{"compound": "ZrGeTe3Se", "space_group": "Cmc21", "method": "r2SCAN+rVV10 shifted to the HSE06 gap", "calculated E_onset − Eg [eV]": 0.28, "optical absorption edge at 10 μm⁻¹ (direct transitions only) [eV]": 1.36, "direct-transition absorption coefficient α(589 nm) [per μm]": 18, "ideal solar cell efficiency for a 0.5 μm thick absorber with direct absorption only [%]": 16.6}
{"compound": "Zr2MoAl3", "space_group": "R-3m", "method": "r²SCAN", "V/N [Å³ per atom]": 17.9}
{"compound": "triclinic KH2PO4", "space_group": "No. 2", "system": "conduction-band electrons", "method": "HSE06 with spin–orbit coupling", "(S²σ/τ)_max at T = 300 K [×10¹⁰ W/(m K² s)]": 3.0, "(S²σ/τ)_max at T = 600 K [×10¹⁰ W/(m K² s)]": 8.4, "(S²σ/τ)_max at T = 900 K [×10¹⁰ W/(m K² s)]": 15}
{"compound": "monoclinic Sc5MoN6 (010) surface", "space_group": "No. 12", "system": "t_film = 4.7 Å", "method": "HSE12s", "calculated electronic band gap [eV]": 0.00}
{"compound": "tetragonal Hf2CoNi9", "space_group": "No. 123", "method": "r²SCAN", "slope of ln(magnetic moment) vs. ln(volume)": 0.61, "bulk modulus (K) [GPa]": 201}
{"compound": "triclinic Sr2CoOsO6", "space_group": "No. 2", "method": "r2SCAN+U", "plasma energy ħω_p [eV]": 0.31, "r.m.s. Fermi speed [×10⁵ m/s]": 0.71, "ρλ [×10⁻¹⁶ Ω m²]": 408, "lowest free-carrier plasma energy [eV]": 0.14, "ħω_p (max) [eV]": 0.44, "product of resistivity and electron mean free path along the most favourable axis [×10⁻¹⁶ Ω m²]": 237}
{"compound": "orthorhombic GaTeCl", "space_group": "No. 58", "system": "missing chlorine atom", "method": "r2SCAN+rVV10 with HSE06 band edges", "emission FWHM at 300 K for hole capture in charge state -1 [eV]": 0.46}
{"compound": "Mg3BeS4", "space_group": "I-42m", "method": "r²SCAN", "magnetic moment per atom [Bohr magnetons per atom]": 0.00}
{"compound": "orthorhombic CuInHfS4", "space_group": "No. 74", "system": "niobium incorporated on the hafnium sublattice, under the most favorable growth conditions for the defect", "method": "r2SCAN with HSE06 band edges", "E_form at the VBM (q = +1) [eV]": -0.23, "E_form at the VBM (q = 0) [eV]": 0.65, "E_form at the VBM (q = -1) [eV]": 1.91, "E_form at the VBM (q = -2) [eV]": 3.58}
{"compound": "orthorhombic BaCu2SnSe4", "space_group": "No. 40", "system": "p-type transport", "method": "r2SCAN with spin–orbit coupling", "remark": "The undoped crystal's own electrons and holes change the coefficient by 10 μV/K or more up to 10¹⁹ per cm³ at 900 K, and the second set's often at heavier doping and lower temperature too. Those values, of which some even have their sign reversed, hang on the gap, and on giving electrons and holes the same relaxation time. r2SCAN usually makes a gap too narrow", "absolute Seebeck coefficient S(T = 300 K) at doping level N = 1e+18 cm⁻³ [μV/K]": 631, "absolute Seebeck coefficient S(T = 300 K) at doping level N = 1e+19 cm⁻³ [μV/K]": 433, "absolute Seebeck coefficient S(T = 300 K) at doping level N = 1e+20 cm⁻³ [μV/K]": 241, "absolute Seebeck coefficient S(T = 300 K) at doping level N = 1e+21 cm⁻³ [μV/K]": 90}
{"compound": "cubic CaMgAgEu", "space_group": "No. 216", "method": "HSE", "remark": "not the ground state", "lowest zone-center optical phonon frequency (negative if imaginary) [cm-1]": 53.07}
{"compound": "cubic Ir (111) on hexagonal BeO (0001)A", "method": "r2SCAN+rVV10 with HSE06 band edges", "remark": "this method failed a lab check: a barrier's change between two metals on one substrate", "ΦBn [eV]": 5.77, "ΦBp [eV]": 3.82}